Simulation summary

With HSE06+SOC, we obtain for electrons in AgInSnS4 in Imma a peak relaxation-time-normalized power factor at room temperature with S at least 100 μV K⁻¹ in absolute value of 1.7 ×10¹⁰ W/(m K² s), a peak relaxation-time-normalized power factor at 600 K with S at least 100 μV K⁻¹ in absolute value of 5.0 ×10¹⁰ W/(m K² s) and a peak relaxation-time-normalized power factor at 900 K with S at least 100 μV K⁻¹ in absolute value of 17 ×10¹⁰ W/(m K² s).

With r2SCAN, we obtain for Sr3Ag11 in Immm, orthorhombic a heat of formation of -0.19 eV atom⁻¹.

Calculations on C2H6Cl4STe in P2_1/c, monoclinic with r2SCAN+rVV10 yield an E(VB) − E(VB−1) of 0.00 eV.

With r2SCAN, we obtain for the Hf3Zn/a-HfO2 interface (remark: a learned potential made the glass) a Φm of the separated electrode of 3.54 eV and a W_sep (unrelaxed) of 3.54 J/m2.

Calculations on B2CS in I-42d, tetragonal with r2SCAN yield an electron band mass of 0.35 mₑ.

With r2SCAN, we obtain for ScNi9Zn2 in P4/mmm, tetragonal a mean net atomic charge of Sc from Bader analysis of 1.50 e, a mean net atomic charge of Ni from Bader analysis of -0.23 e and a mean net atomic charge of Zn from Bader analysis of 0.31 e.

With r2SCAN+rVV10, we obtain for GaGeAsSe in P3m1, trigonal an electron density-of-states effective mass of 0.79 mₑ, a Nc at room temperature of 1.8e+19 cm⁻³, a ΔE to next CB of 0.76 eV, a valence-band hole effective mass of 0.29 mₑ, a valence band DOS mass of 0.77 mₑ and a NV (300 K) of 1.7e+19 cm⁻³.

Calculations on CoAl2Si2 in C2/m with r2SCAN yield a density of states within about 0.2 eV of the Fermi energy of 0.269 states/eV per atom.

Calculations on NbW7 in P4/mmm, tetragonal with r2SCAN (remark: metallic, and in good metals electrons carry most of the heat) yield an electronic thermal conductivity κe at room temperature estimated using the Wiedemann-Franz law of 130 W/mK, a B/G ratio of 2.07, a longitudinal speed of sound of 5.27 km s⁻¹, a transverse wave speed cT of 2.86 km s⁻¹, a vm of 3.19 km s⁻¹, a ΘD of 376 K and a theoretical minimum κL of 0.96 W/mK.

With r2SCAN, we obtain for Ga4NAsSb2 in P3m1 a V/N of 22.8 Å3/atom.

Calculations on Pb8Ge7MoF48 in P-1, triclinic with PBE0 yield a calculated minimum vertical gap between the valence and conduction bands of 3.26 eV, a mass density of 5.06 g/cc and a decomposition energy (negative if stable) of -1 meV atom⁻¹.

Calculations on B2 IrAl with r2SCAN yield a root-mean-square displacement of Ir along one axis at 298 K of 0.052 Å and a root-mean-square displacement of Al along one axis at 298 K of 0.062 Å.

With r2SCAN+rVV10, we obtain for a Bi2TeSe2(01-18) slab in R-3m, rhombohedral (remark: perhaps lowered by a distortion) a surface energy per unit area of 0.44 J/m2.

Calculations on a neutral Cu-on-Au antisite (next to 10 Au and 2 Cu) in Au8Cu in I4/mmm (27-atom cell) with HSE06 yield a density of states within about 0.4 eV of the Fermi energy of 0.236 states/eV per atom.

With r2SCAN+rVV10, we obtain for Sr9Sb3N2 in P-3m1, trigonal a Vzz(N) of 0.10 ×10²¹ V/m², an EFG asymmetry (N) of 0.00, an abs(CQ) for N of 0.048 MHz and a N NQR frequency ν_NQR (highest line) of 0.036 MHz.

Calculations on YIn3/ZnS (110) with r2SCAN with HSE06 band edges (remark: this method failed its lab check) yield a Schottky barrier to the conduction band of 1.03 eV and a Schottky barrier to the valence band of 2.33 eV.

With SCAN, we obtain for K2PtI3Br in Amm2, orthorhombic a V/N of 39.4 Å3/atom.

With PBEsol, we obtain for In2GaN3 in P-3m1, trigonal a lowest optical phonon frequency at Γ (imaginary shown as negative) of 105.5 cm-1, a direction-averaged lattice contribution to the thermal conductivity at room temperature of 3.735 W/mK, a lattice contribution to the thermal conductivity normal to the c axis at room temperature of 3.667 W/mK, a lattice thermal conductivity parallel to c (300 K) of 3.870 W/mK and a direction-averaged lattice contribution to the thermal conductivity at room temperature with every element isotopically pure of 3.738 W/mK.

With r2SCAN, we obtain for C5H7I3N2 in P-1 a r²SCAN bandgap excluding SOC of 1.76 eV.

Calculations on LaCoNb2N4 in Cmcm, orthorhombic with r2SCAN yield an average QTAIM atomic volume of La of 16.8 Å^3, an average QTAIM atomic volume of Co of 9.2 Å^3, an average QTAIM atomic volume of Nb of 10.9 Å^3 and an average QTAIM atomic volume of N of 11.5 Å^3.

With r2SCAN, we obtain for DyWC2 in Pnma an ε1 at 633 nm of 6.0 and an imaginary part of the dielectric constant at a wavelength of 633 nm of 19.

Calculations on MgFe2RuC in P4/mmm, tetragonal with r2SCAN yield an iron 3d density of states at the Fermi energy per eV per iron atom of 0.49, a ruthenium 4d density of states at the Fermi energy per eV per ruthenium atom of 0.37 and a carbon 2p density of states at the Fermi energy per eV per carbon atom of 0.075.

With r2SCAN, we obtain for Ti2NAs in P6_3/mmc, hexagonal (on the lattice of Ti2NP) an average distance from each atom to its closest neighbor of 2.213 Å and an average distance from the As site to its 6 nearest neighbors of 2.530 Å.

Calculations on La6CoIn2N in P-1, triclinic with r2SCAN yield a lanthanum 5d density of states at the Fermi energy per eV per lanthanum atom of 0.58, a lanthanum 4f density of states at the Fermi energy per eV per lanthanum atom of 0.068, a cobalt 3d density of states at the Fermi energy per eV per cobalt atom of 0.14, an indium 5s density of states at the Fermi energy per eV per indium atom of 0.008, an indium 5p density of states at the Fermi energy per eV per indium atom of 0.38 and a nitrogen 2p density of states at the Fermi energy per eV per nitrogen atom of 0.15.

With HSE06, we obtain for CsAuF6 (cesium hexafluoroaurate) in R-3, rhombohedral a calculated bandgap of 4.59 eV.

Calculations on Zn2TiF8 in C2/m, monoclinic with r2SCAN yield an electron band mass of 8.70 mₑ.

With HSE06, we obtain for Br_i diffusion in SiC (silicon carbide) in F-43m, cubic (3C, charge state -1) (remark: The final single points moved r2SCAN's barrier by -0.14 eV, so it depends on the k-points, or on which electronic state a run finds) a three-dimensional migration energy of 1.19 eV.

Calculations on PuB6 (plutonium hexaboride) in Pm-3m, cubic with r2SCAN yield a highest lattice vibrational frequency of 1312 cm-1, an average phonon frequency of 610 cm-1, a first-moment Debye temperature of 1170 K, a max. phononic bandgap width of 186 cm-1, a phonon zero-point energy EZP of 113.4 meV atom⁻¹ and a specific isochoric heat capacity cv at T = 298 K of 0.304 J/g·K.

Calculations on Ti2V2Pd in I4/mmm, tetragonal with r2SCAN yield a C11 of 247 GPa, a C12 of 124 GPa, a C13 of 129 GPa, a C33 of 246 GPa, a C44 of 51.6 GPa and a C66 of 65.8 GPa.

Calculations on KLiWS4 in P2_1/m, monoclinic with r2SCAN+rVV10 yield an E(VB) − E(VB−1) of 0.17 eV.

With r2SCAN, we obtain for ZrNbMoIr in F-43m, cubic a zirconium 4d density of states at the Fermi energy per eV per zirconium atom of 0.21, a niobium 4d density of states at the Fermi energy per eV per niobium atom of 0.36, a molybdenum 4d density of states at the Fermi energy per eV per molybdenum atom of 0.25 and an iridium 5d density of states at the Fermi energy per eV per iridium atom of 0.25.

With r2SCAN, we obtain for Ca2LaTaN4 in Pmn2_1, orthorhombic (at 600 K) a 3rd-order/2nd-order force ratio in percent for thermal displacements with classical statistics of 21, a percent 4-phonon contribution to τ⁻¹ of heat-carrying phonons of 7 and a percentage contribution of tunneling to thermal conductivity of 7.